{"formula": "orthorhombic Fe₆GaAl", "sg": "Cmmm", "xc": "r2SCAN, harmonic", "r²SCAN maximum phonon frequency ω_max [1/cm]": 375, "r2SCAN frequency of the softest cell-doubling mode (imaginary shown as negative) [1/cm]": 10, "edge wavenumber ratio ν_high/ν_low for the first gap in the r2SCAN lattice vibration spectrum (1 in the absence of a gap)": 1.1, "r2SCAN harmonic volumetric specific heat at 298 K [MJ/(m³·K)]": 3.1}
{"formula": "hexagonal BaCuSb", "sg": "P6₃/mmc", "xc": "r2SCAN, harmonic", "r²SCAN maximum phonon frequency ω_max [1/cm]": 168, "r2SCAN frequency of the softest cell-doubling mode (imaginary shown as negative) [1/cm]": 37, "edge wavenumber ratio ν_high/ν_low for the first gap in the r2SCAN lattice vibration spectrum (1 in the absence of a gap)": 1, "one-dimensional root-mean-square displacement of antimony at 0 K from r2SCAN [angstrom]": 0.0387, "average vibrational frequency of Sb (r2SCAN) [1/cm]": 109, "⟨F⟩_Sb (r²SCAN) [N/m]": 97}
{"formula": "tetragonal Pr₅Si₄", "sg": "P4₁2₁2", "xc": "r2SCAN, harmonic", "r²SCAN maximum phonon frequency ω_max [1/cm]": 343, "r2SCAN frequency of the softest cell-doubling mode (imaginary shown as negative) [1/cm]": 27, "edge wavenumber ratio ν_high/ν_low for the first gap in the r2SCAN lattice vibration spectrum (1 in the absence of a gap)": 1.31, "r2SCAN harmonic volumetric specific heat at 298 K [MJ/(m³·K)]": 1.445}
{"formula": "orthorhombic La₂Ir₃Ge₅", "sg": "Ibam", "xc": "r2SCAN, harmonic", "r²SCAN maximum phonon frequency ω_max [1/cm]": 266, "r2SCAN frequency of the softest cell-doubling mode (imaginary shown as negative) [1/cm]": 47, "edge wavenumber ratio ν_high/ν_low for the first gap in the r2SCAN lattice vibration spectrum (1 in the absence of a gap)": 1, "one-dimensional root-mean-square displacement of germanium at 0 K from r2SCAN [angstrom]": 0.0393, "average vibrational frequency of Ge (r2SCAN) [1/cm]": 176, "⟨F⟩_Ge (r²SCAN) [N/m]": 146}